First-principles data

Formula  Space group  Theory  Result
GaZnSc<sub>3</sub>  Cmcm, orthorhombic  r²SCAN  absolute value of the nuclear quadrupole coupling constant of gallium 1.55 MHz; highest nuclear quadrupole resonance frequency of gallium 0.784 MHz
NbTiEuNaO<sub>6</sub>F  Imma, orthorhombic  r²SCAN  absolute value of the nuclear quadrupole coupling constant of titanium 25.4 MHz; highest nuclear quadrupole resonance frequency of titanium 5.33 MHz; niobium electric field gradient (V<sub>zz</sub>) 4.92 ×10²¹ V/m²; EFG asymmetry (Nb) 0.86; absolute value of the nuclear quadrupole coupling constant of niobium 38.1 MHz; highest nuclear quadrupole resonance frequency of niobium 5.95 MHz